First-principles data

When LaInBi2 (space group P4/mmm) is calculated with r2SCAN+rVV10, the reflectance (450 nm) is 51 %, the reflectance (550 nm) is 53 %, the reflectance (633 nm) is 57 % and the reflectance (650 nm) is 58 %.
We ran r2SCAN+rVV10 on amorphous germanium-silicon-antimony-sulfur (28 at.% Ge, 6 at.% Si, 29 at.% Sb and 37 at.% S) (remark: a learned potential made the glass) and found that its density is 4.26 g/cm³.
We ran r2SCAN+U on Ca2MnWO6 (space group No. 146) and found that its highest phonon frequency is 807 cm-1, its highest longitudinal phonon frequency at gamma is 807 cm-1, its mean phonon frequency is 334 cm-1, its Debye temperature of the mean phonon frequency is 641 K, its widest phonon gap is 72 cm-1 and its zero point energy is 62.2 meV/atom.
When RbBa2PaO5 (space group No. 71) is calculated with HSE06, the theoretical least direct gap is 4.69 eV, the theoretical band gap with spin-orbit coupling is 4.17 eV and the theoretical least direct gap with spin-orbit coupling is 4.45 eV.
We ran r2SCAN on Nb4ZnSnC2 (space group No. 187) and found that its mean Bader basin volume (Nb) is 14.0 Å³, its mean Bader basin volume (Zn) is 19.4 Å³, its mean Bader basin volume (Sn) is 23.4 Å³ and its mean Bader basin volume (C) is 11.4 Å³.
When LaPdGa (space group P-62m) is calculated with r2SCAN, the energy of formation is -0.87 eV/atom.
We ran r2SCAN shifted to the HSE06 gap on Y2ScN3 (space group No. 71) and found that its theoretical onset above band gap is 0.53 eV, its onset of direct absorption at 10 per μm is 1.75 eV, its direct absorption at 589 nm is 18 per μm and its efficiency of an ideal solar cell 0.5 μm thick by direct absorption is 17.8 %.
We ran r2SCAN on MgGa2SnN4 (space group No. 121) (remark: signs depend on the cell's orientation) and found that its Pockels coefficient (r63) is 0.32 pm/V and its Pockels coefficient (r41) is 0.32 pm/V.
When CeV2F8 (space group No. 12) is calculated with r2SCAN+U, the nearest neighbours (V–F) is 1.94 Å and the nearest neighbours (Ce–F) is 2.30 Å.
When Ba2Cu2ZrS5 (space group No. 12) is calculated with r2SCAN, the rms displacement along one axis at 0 K (Ba) is 0.041 Å, the rms displacement along one axis at 0 K (Cu) is 0.051 Å, the rms displacement along one axis at 0 K (Zr) is 0.041 Å and the rms displacement along one axis at 0 K (S) is 0.051 Å.
We ran r2SCAN+SOC on C1b MnPtSb and found that its orbital moments (spins along a, Mn) is 0.031 μB and its orbital moments (spins along a, Pt) is 0.010 μB.
We ran r2SCAN on a Ge_Bi center in CsLi2BiBr6 (space group No. 148) (1/4 substitution) and found that its net spin moment of the cell is 1 μB and its largest spin moment on one atom is 0.244 μB.